Formula, Symmetry, Functional, Remark, Result
Na6SrBr8, Fm-3m, DFT-r2SCAN, -, cell volume (60 atoms) 1731 Å³
Ga5N2P2As, F222, PET-OMat-S+D3(BJ) (machine-learned potential), -, cell volume 668.6 Å³; number of formula units Z 4
PtAl3, C2/m, DFT-PBE, -, cell volume (Z = 2) 124.8 Å³; volume per atom 15.60 Å³
Ir3Zn, Cmmm, r²SCAN+SOC, -, cell volume (8 atoms) 112.6 Å³
SrCaPd2Al4Si2, C2, DFT-HSE06, -, cell volume 381.6 Å³; number of atoms in the cell 20
La2NF2Br, P-6m2, DFT (LDA), -, cell volume 238.4 Å³; number of formula units Z 2
Ti2Pd8Zn, C2/m, DFT-r2SCAN, -, cell volume 328.0 Å³; number of formula units Z 2; volume per atom 14.91 Å³
Hf8Ni3Ge, P422, DFT-r2SCAN, -, cell volume 217.3 Å³; number of atoms in the cell 12; volume per atom 18.10 Å³
Ag3ZnO2, P-4m2, DFT-r2SCAN, -, cell volume (6 atoms) 87.66 Å³; volume per atom 14.61 Å³
KLiCdS2, C2/m, DFT-r2SCAN, -, cell volume 496.6 Å³; number of atoms in the cell 20
MnFePdPt, Pmm2, PET-OMat-S (machine-learned potential), not the ground state, cell volume (Z = 1) 57.66 Å³
Sc2InC, R-3m, TM, -, "cell volume (hexagonal axes, Z = 3) 218.9 Å³; volume per atom 18.24 Å³"
Sn6TaOF15, Cc, DFT-r2SCAN, -, cell volume 1643 Å³; number of atoms in the cell 92
Sm3Fe6Ge2, Im-3m, DFT-PBE, -, cell volume 732.6 Å³; number of atoms in the cell 44
Sn2P2Se6, P21/c, revPBE, it relaxed far from the starting structure, cell volume (Z = 2) 595.6 Å³
VNi5, Cmmm, MEAM (force field), doubtful: it relaxed to a cell whose proportions differ from the given one's by over 8%, cell volume (12 atoms) 139.7 Å³